At the r²SCAN+U level, SrNi3Ti4O12 (Im-3) shows an E above hull of 70 meV atom⁻¹ and a volumetric mass density of 5.18 g/cc.
At the r²SCAN+rVV10 level, RbLaHgTe₃ (Cmcm, No. 63) shows an E above hull of 0.0 meV atom⁻¹, an E_coh per atom of 3.45 eV/atom, a volumetric mass density of 6.05 g/cc and a SOC-corrected formation energy of -1.239 eV/atom.
At the r²SCAN+rVV10 level, C₁₄H₁₅FeNO₂ (P2₁, No. 4) shows an E above hull of 223 meV atom⁻¹, an E_coh per atom of 4.91 eV/atom and a volumetric mass density of 1.66 g/cc.
According to r2SCAN meta-GGA, CaHfO₃ (R3̄, No. 148) has an E above hull of 31 meV atom⁻¹, an E_coh per atom of 7.02 eV/atom, a volumetric mass density of 6.56 g/cc and a SOC-corrected formation energy of -3.621 eV/atom. Experimentally, CaHfO3 (Pnma) has a formation enthalpy of -433 kcal/mol (298 K).
According to r²SCAN+rVV10, C₁₄H₈N₄S₆ (P1̄, No. 2) has an E above hull of 364 meV atom⁻¹, an E_coh per atom of 4.91 eV/atom and a volumetric mass density of 1.69 g/cc.
At the r²SCAN+rVV10 level, Rb₂PbNpS₄ (P2/m, No. 10) shows an E above hull of 0.0 meV atom⁻¹, an E_coh per atom of 4.23 eV/atom, a volumetric mass density of 5.36 g/cc and a SOC-corrected formation energy of -1.448 eV/atom.
According to r²SCAN+U+rVV10, LiTlMnI4 (I-4) has an E above hull of 69 meV atom⁻¹, a volumetric mass density of 4.83 g/cc and a SOC-corrected formation energy of -0.859 eV/atom.
At the r2SCAN meta-GGA level, Ca₂TeF₂ (I4/mmm, No. 139) shows an E above hull of 42 meV atom⁻¹, an E_coh per atom of 4.91 eV/atom, a volumetric mass density of 4.18 g/cc and a SOC-corrected formation energy of -3.271 eV/atom.
According to r²SCAN+U, K₂VF₅ (Immm, No. 71) has an E above hull of 5 meV atom⁻¹ and a volumetric mass density of 2.82 g/cc.
At the r2SCAN meta-GGA level, SbO(SO₄) (P1̄, No. 2) shows an E above hull of 64 meV atom⁻¹, an E_coh per atom of 4.11 eV/atom, a volumetric mass density of 4.01 g/cc and a SOC-corrected formation energy of -1.287 eV/atom.
According to r²SCAN+rVV10, LiIn₃Cl₆ (Fm3̄m, No. 225) has an E above hull of 19 meV atom⁻¹, an E_coh per atom of 3.15 eV/atom and a volumetric mass density of 3.76 g/cc.
At the r2SCAN meta-GGA level, Sr₃Rh₂O₉ (R3̄c, No. 167) shows an E above hull of 17 meV atom⁻¹, an E_coh per atom of 4.75 eV/atom and a volumetric mass density of 5.70 g/cc.
At the r²SCAN+rVV10 level, Rb₈O₃Cl₂ (C2/m, No. 12) shows an E above hull of 44 meV atom⁻¹, an E_coh per atom of 2.81 eV/atom and a volumetric mass density of 3.06 g/cc.
According to r2SCAN meta-GGA, Ba₄HfTi₃O₁₂ (I4mm, No. 107) has an E above hull of 8 meV atom⁻¹, an E_coh per atom of 6.59 eV/atom, a volumetric mass density of 6.64 g/cc and a SOC-corrected formation energy of -3.462 eV/atom.
According to r²SCAN+rVV10, C₁₄H₁₂N₂O₄SZn (P1̄, No. 2) has an E above hull of 182 meV atom⁻¹, an E_coh per atom of 5.08 eV/atom and a volumetric mass density of 1.91 g/cc.
At the r²SCAN+U level, K4CeAc3O8 (R-3m) shows an E above hull of 7 meV atom⁻¹ and a volumetric mass density of 5.85 g/cc.
According to r²SCAN+rVV10, C₄H₁₂I₄PtS₂ (P2₁/c, No. 14) has an E above hull of 13 meV atom⁻¹, an E_coh per atom of 3.56 eV/atom, a volumetric mass density of 3.97 g/cc and a SOC-corrected formation energy of -0.209 eV/atom.
According to r²SCAN+rVV10, C₁₇H₁₉ClN₂S (Pc, No. 7) has an E above hull of 145 meV atom⁻¹, an E_coh per atom of 4.84 eV/atom and a volumetric mass density of 1.36 g/cc.
According to r2SCAN meta-GGA, RaPd(SeO₃)₂ (C2/c, No. 15) has an E above hull of 2 meV atom⁻¹, an E_coh per atom of 4.13 eV/atom, a volumetric mass density of 5.42 g/cc and a SOC-corrected formation energy of -1.365 eV/atom.
According to r2SCAN meta-GGA, Ti₂PdPtSn₂ (Pm, No. 6) has an E above hull of 1 meV atom⁻¹, an E_coh per atom of 5.06 eV/atom, a volumetric mass density of 8.93 g/cc and a SOC-corrected formation energy of -0.782 eV/atom.
According to r2SCAN meta-GGA, YMg₂Ti₃S₈ (R3̄m, No. 166) has an E above hull of 71 meV atom⁻¹, an E_coh per atom of 4.95 eV/atom and a volumetric mass density of 3.03 g/cc.
At the r²SCAN+rVV10 level, K₃Sm₂SbTe₆ (C2/m, No. 12) (remark: 4f levels left out) shows an E above hull of 5 meV atom⁻¹, a volumetric mass density of 5.05 g/cc and a SOC-corrected formation energy of -1.300 eV/atom.
According to r2SCAN meta-GGA, wolframite-type ScNbO4 (P2/c) has an E above hull of 0.0 meV atom⁻¹, an E_coh per atom of 7.00 eV/atom and a volumetric mass density of 4.80 g/cc.
At the r2SCAN meta-GGA level, La(CN₂)F (P2₁/m, No. 11) shows an E above hull of 0.0 meV atom⁻¹, an E_coh per atom of 6.29 eV/atom and a volumetric mass density of 4.88 g/cc.
According to r²SCAN+rVV10, K₃Pm₂YSe₆ (C2/m, No. 12) (remark: 4f levels left out) has an E above hull of 2 meV atom⁻¹ and a volumetric mass density of 4.54 g/cc.
At the r²SCAN+rVV10 level, Rb₂RhNp₂S₆ (C2/m, No. 12) shows an E above hull of 95 meV atom⁻¹, an E_coh per atom of 4.74 eV/atom, a volumetric mass density of 5.24 g/cc and a SOC-corrected formation energy of -1.472 eV/atom.
At the r2SCAN meta-GGA level, CdPtF₆ (P3̄1c, No. 163) shows an E above hull of 0.0 meV atom⁻¹, an E_coh per atom of 3.42 eV/atom, a volumetric mass density of 6.37 g/cc and a SOC-corrected formation energy of -1.939 eV/atom. Measurements on CdPtF6 (LiSbF6 type, R-3) find a density of 6.28 g/cm³ (powder).
At the r²SCAN+rVV10 level, Rb2Yb2SbAs (P4mm) shows an E above hull of 64 meV atom⁻¹, an E_coh per atom of 2.96 eV/atom, a volumetric mass density of 5.41 g/cc and a SOC-corrected formation energy of -0.936 eV/atom.
According to r²SCAN+rVV10, Na₄MgSi₂Te₆ (C2, No. 5) has an E above hull of 0.0 meV atom⁻¹, an E_coh per atom of 3.17 eV/atom, a volumetric mass density of 4.13 g/cc and a SOC-corrected formation energy of -0.781 eV/atom.
According to r2SCAN meta-GGA, Mg3HgS4 (P-43m) has an E above hull of 34 meV atom⁻¹, an E_coh per atom of 3.46 eV/atom, a volumetric mass density of 3.56 g/cc and a SOC-corrected formation energy of -1.288 eV/atom.
According to r²SCAN+U, Tl3CdFe2F9 (C2) has an E above hull of 0.0 meV atom⁻¹, a volumetric mass density of 7.24 g/cc and a SOC-corrected formation energy of -2.263 eV/atom.
According to r2SCAN meta-GGA, Mn(BH₄)₂ (P4̄n2, No. 118) has an E above hull of 6 meV atom⁻¹, an E_coh per atom of 3.23 eV/atom and a volumetric mass density of 1.54 g/cc.